First-principles data

rhombohedral NaHoS2 (10-14)/rhombohedral CdCN2 (01-12) | r²SCAN+rVV10 with HSE06 band edges (remark: 4f levels left out) | hole barrier from NaHoS2 into CdCN2 0.19 eV | electron barrier from CdCN2 into NaHoS2 -0.30 eV
WNiP2 (space group P6_3/mmc, no. 194) | PBEsol + spin-orbit coupling | energy of the highest-frequency phonon mode 54 meV
HoIn3 (space group Pm-3m, no. 221), (110) slab, terminated by a half layer of In over HoIn | r2SCAN | work function Φ 3.96 eV
Ti4Ga2AlGe5 (space group I-4m2) | r2SCAN | reflectance trough wavelength 420 nm | reflectance R(λ_dip) 48 %
NaBaInSe3 (space group Cmcm, no. 63) | r²SCAN+rVV10 shifted to the HSE06 gap | calculated energy difference ΔE (absorption onset minus band gap) 0.06 eV | photon energy at which the direct absorption coefficient reaches 10 μm⁻¹ 3.57 eV | 589 nm absorption coefficient due to k-conserving transitions 1.6 per μm | ideal PCE at 0.5 μm absorber thickness (direct transitions only) 20.7 %
CaCuO(AsO4) (space group P2_12_12_1, no. 19) | r2SCAN | B0 63 GPa
BPS4 (space group I222), Ge on B's site | r²SCAN+rVV10 with HSE06 band edges | unpaired electron count at charge +1 0.00 | unpaired electron count at charge 0 1 | unpaired electron count at charge -1 0.00
AlAs, (V_{As} + O_{As}) complex | r2SCAN (remark: the host may rearrange around O_As–v_As(-1); O_As–v_As can rearrange into a lower defect) | pairing energy for (O_{As}–V_{As})[-1] formed from O_{As}[0] + V_{As}[-1] (energy cost of separating the pair) 1.24 eV
IrOsSbTeSeS (space group Pc, no. 7) | r2SCAN | formation energy from the elements -0.34 eV per atom
La3FeAlS7 (space group P6_3, no. 173), (10-10) slab, terminated by a half layer of Fe over S, from the bulk band edges | r2SCAN | surface electron affinity (EA) 3.90 eV
Mg3CdTe4 (space group P-4m2, no. 115) | r²SCAN+rVV10 | distance to the convex hull 2 meV per atom | cohesion energy 3.00 eV per atom | ρ 4.29 g cm⁻³ | formation enthalpy with spin-orbit coupling -0.890 eV per atom
GaZrBr7 (space group Pc, no. 7) | r²SCAN+rVV10 | B0 10 GPa
CaTiPd2 (space group P4/mmm, no. 123) | r2SCAN | plasma energy 4.24 eV | r.m.s. Fermi speed 4.21 ×10⁵ m/s | product of resistivity and mean free path 12.7 ×10⁻¹⁶ Ω m² | minimum plasma energy ħω_p 3.08 eV | max. plasma freq. 4.71 eV | ρλ product along the best axis 11.0 ×10⁻¹⁶ Ω m²
CaGeTe2 (space group P4/mmm, no. 123) | PET-OMAD-S (machine-learned potential) | formation energy from the elements -0.82 eV per atom
Y2CuAu3 (space group P4mm, no. 99) | r2SCAN | formation energy from the elements -0.73 eV per atom
In3Ga2As5 (space group I-4m2) | HSE06 | calculated minimum direct energy gap 0.578 eV
Ba6Si2O (space group P2_1/c, no. 14), (001) slab, terminated by a half layer of O over 2 Ba | r2SCAN | average surface stress (fxx + fyy)/2 (positive in tension) 0.0 N/m
CdIrTeO6 (space group P-31c, no. 163) | r²SCAN shifted to the HSE06 gap | refractive index in the long-wavelength limit 2.58 | electronic dielectric constant 6.67 | refractive index at 589 nm 1.73 | optical birefringence (λ → ∞) 0.658 | birefringence at a wavelength of 589 nm 1.254 | photon energy at which the direct absorption coefficient reaches 1 μm⁻¹ 1.54 eV
Ni2N (space group P4/mmm, no. 123) | r2SCAN | real part of the dielectric function at 633 nm 1.8 | imaginary dielectric function ε2(633 nm) 15
NbPd9In2 (space group P4/mmm, no. 123) | r2SCAN | interband ε2 at 3 eV 16 | interband ε2 at 5 eV 6.0
TaNb4Ru5 (space group P2/m, no. 10), under 5 GPa | PBEsol | DOS within ~0.2 eV of EF 0.655 states/eV per atom
Na2Cu7O2(SeO3)4Cl4 (space group P-1, no. 2) | r2SCAN | electron DOS mass mde 9.5 m_0 | effective density of states at the conduction band edge at 300 K 7.4e+20 per cm³ | energy separation to the next conduction band of the same spin 0.11 eV | energy of the opposite-spin conduction band minimum above the CBM 0.12 eV | hole effective mass 10 m_0 | hole density-of-states effective mass 4.7 m_0
ZnSnAsP (space group I2_12_12_1, no. 24), (110) slab | r2SCAN | surface energy per unit area 0.74 J m⁻²
CsBiFeCl6 (space group C2) | r²SCAN+U+rVV10 | size of the spin moment per iron atom with spin-orbit interaction included 3.63 Bohr magnetons | total spin magnetization with SOC 4.00 μB per formula unit